crystal	space group	system	theory	remark	result
film of orthorhombic Ge₂ON₂(110) on rhombohedral NaNO₃(101̄4), lattice match 2	-	-	r²SCAN+rVV10	-	work of separation W_sep 0.880 J/m2; shortest nearest-neighbor distance across the interface 1.92 angstrom; interface dipole barrier 0.896 eV
Bi2ZnMnO6	R3	-	r²SCAN+U	-	shear modulus of elasticity 35.4 GPa; modulus of elasticity in tension 96.4 GPa; Poisson ratio 0.36; density 8.70 g/cm^3; B 111 GPa; universal anisotropy index A^U 4.4
Sn₂Zr₂O	P4/mmm	-	BEEF-vdW	-	formation energy from the elements -0.79 eV atom⁻¹
La₃Si₆N₁₁	P4bm	-	DFT (r2SCAN)	-	Kurtz–Perry effective second-harmonic generation coefficient dKP 3.69 pm/V; max. d_SHG (all polarizations parallel) 4.24 pm/V; Miller's ratio 0.053 pm/V
InCu₂Sb	P4/mmm	-	hybrid DFT (HSE06)	-	calculated E_gap 0.00 eV
Sc₃Cu₄Ga₇	C2/m	-	DFT (r2SCAN)	-	44 component of the elastic stiffness tensor in Voigt notation 72.3 GPa; 55 component of the elastic stiffness tensor in Voigt notation 58.2 GPa; 66 component of the elastic stiffness tensor in Voigt notation 60.9 GPa; 15 component of the elastic stiffness tensor in Voigt notation 1.5 GPa; 25 component of the elastic stiffness tensor in Voigt notation -19.5 GPa; 35 component of the elastic stiffness tensor in Voigt notation 4.0 GPa
PO₂	R3m	-	DFT (r2SCAN)	-	shear modulus of elasticity 26 GPa; modulus of elasticity in tension 66 GPa
HoCo₄B₄	P4₂/nmc	-	DFT (r2SCAN)	-	N_5d(EF) of Ho in states/(eV·Ho atom) 0.27; N_3d(EF) of Co in states/(eV·Co atom) 0.52; N_2p(EF) of B in states/(eV·B atom) 0.16
YSiO2N	Pnma	(100) surface	DFT (r2SCAN)	-	E_surf 1.24 J/m2
zinc blende GaSb	-	point defect Mn_Ga, in the growth that favours it most	r²SCAN+rVV10 with HSE06 band edges	-	defect formation energy at the valence band maximum (q = -2) 2.74 eV
Y3SnTe2	Immm	-	r²SCAN+rVV10	-	average imaginary part of the interband relative permittivity (800–2500 nm) 3.8
Y₂MgAu₃	P3̄m1	-	DFT (r2SCAN)	-	N(EF) 0.49 per eV per atom
NaBa2CeS4	P2/m	-	r²SCAN+rVV10	-	magnetization 0.051 T
Tl₂Np₂TiS₆	C2/m	-	r²SCAN+rVV10	-	magnetization 0.32 T; DOS spin polarization at EF 100 %
ScIrCuSi₂	I4̄m2	-	DFT (r2SCAN)	-	Re εr at 633 nm wavelength -0.93; ε″(633 nm) 16
SrMgVF₆	P3̄1c	at 300 K	r²SCAN+U	-	frequency below which phonons contribute 50% of κL in 100 nm grains 64 cm^-1; frequency below which phonons contribute 90% of κL in 100 nm grains 166 cm^-1
Ni₃Rh₂Cu	Fddd	-	DFT (r2SCAN)	-	N(EF) 0.88 per eV per atom
GdMnSbO6	P312	-	r²SCAN+U	-	magnitude of the Mn quadrupole coupling constant 2.80 MHz; highest nuclear quadrupole resonance frequency of manganese 0.838 MHz; electric field gradient (EFG) Vzz at antimony nuclei 4.33 ×10²¹ V/m²; quadrupole asymmetry parameter for antimony 0.01; magnitude of the Sb quadrupole coupling constant 56.9 MHz; highest nuclear quadrupole resonance frequency of antimony 17.1 MHz
Cu₂HgGeSeS₃	Cm	electron carriers	r²SCAN with spin–orbit coupling	The undoped crystal's own electrons and holes change the coefficient by 10 μV/K or more up to 10¹⁸ per cm³ at 600 K and up to 10¹⁹ at 900 K, and the second set's often at heavier doping and lower temperature too. Those values hang on the gap, and on giving electrons and holes the same relaxation time. r2SCAN usually makes a gap too narrow. HSE06 gives these bands a gap of 0.95 eV	Seebeck coefficient at 900 K and a carrier concentration of 1e+18 cm⁻³ -101 uV/K; Seebeck coefficient at 900 K and a carrier concentration of 1e+19 cm⁻³ -134 uV/K; Seebeck coefficient at 900 K and a carrier concentration of 1e+20 cm⁻³ -120 uV/K
In₃GaAl₃As₇	R3m	-	hybrid DFT (HSE06)	-	calculated E_gap 0.99 eV
InAsS₄	I4̄	point defect Clᵢ	the study of a defect in HSE06 (with r²SCAN's lattice and size correction)	-	donor level below the CBM (HSE06) 1.55 eV; defect acceptor charge transition level (CTL) relative to EV from the HSE06 hybrid functional 1.59 eV; deepest defect level from the nearest band edge (HSE06) 1.55 eV
CsNaCoBr₄	P2₁/m	-	r²SCAN+U+rVV10	-	magnitude of the Na quadrupole coupling constant 1.61 MHz; highest nuclear quadrupole resonance frequency of sodium 0.806 MHz; electric field gradient (EFG) Vzz at cobalt nuclei 0.83 ×10²¹ V/m²; quadrupole asymmetry parameter for cobalt 0.53; magnitude of the Co quadrupole coupling constant 8.40 MHz; highest nuclear quadrupole resonance frequency of cobalt 1.75 MHz
Cd2Ge2As3P	C2	(101) surface	r²SCAN+rVV10	-	VBM depth below vacuum 5.20 eV
RuSbS	P2₁/c	point defect V_Ru	hybrid DFT (HSE06)	further charges may be stable	transition level ε(−/0) measured from the VBM 0.76 eV; transition level ε(−/0) measured down from the CBM 0.78 eV; transition level ε(2−/−) measured from the VBM 0.92 eV; transition level ε(2−/−) measured down from the CBM 0.62 eV; transition level ε(3−/2−) measured from the VBM 1.30 eV; transition level ε(3−/2−) measured down from the CBM 0.24 eV